First-principles data

According to r²SCAN+U+rVV10, InV(BF₄)F₂ in P1 has an average Bader charge of In of 0.91 e, an average Bader charge of V of 1.63 e, an average Bader charge of B of 2.52 e and an average Bader charge of F of -0.84 e.
According to r²SCANh, BaZn₂N₂ in I4₁/amd has a net spin moment of 0.0 Bohr magnetons per atom.